DFT results

molybdic anhydride (Cmcm); r²SCAN; bulk modulus B0 103 GPa
Li3BiTe (P4/nmm); r2SCAN+rVV10; bulk modulus B0 32 GPa
Mg2Ge3O8 (P63mc); PBEsol; bulk modulus B0 152 GPa
WMo3 (Cmcm); r²SCAN; bulk modulus B0 285 GPa
Ba2CaBi2 (P-3m1); PET-OMAD-S (machine-learned potential); bulk modulus B0 25 GPa
YBi(PO4)2 (I-4m2); r²SCAN; bulk modulus B0 138 GPa
AgBiTeSe (F-43m); r2SCAN+rVV10; bulk modulus B0 60 GPa
calcium wolframate (I41/a); SCAN; bulk modulus B0 93 GPa [experiment: bulk modulus = 77.28 GPa (tetragonal, 295 K, adiabatic, Hill average of single-crystal elastic constants)]
Sr3P4 (Fdd2); r2SCAN+rVV10; bulk modulus B0 48 GPa
Mn3O(SeO3)3 (C2/m); r2SCAN+U; bulk modulus B0 45 GPa
molybdenum; PBEsol, Reuss's bound at 300 K, on the crystal relaxed again in that; bulk modulus B0 274 GPa [experiment: bulk modulus = 261 GPa (fiber)]
Cd(IO3)2 (P21/c); r2SCAN+rVV10; bulk modulus B0 39 GPa
Cu2Pa4O11 (C2221); r2SCAN+U; bulk modulus B0 134 GPa
ScSb3Se2Te4 (Pm); SevenNet-0+D3(BJ) (machine-learned potential); bulk modulus B0 35 GPa
BaLa5Se8 (I-4), on the lattice of BaLa5S8; SevenNet-0 (machine-learned potential); bulk modulus B0 102 GPa
MgLaIr2Ge2 (P-3m1); SevenNet-l3i5 (machine-learned potential); bulk modulus B0 104 GPa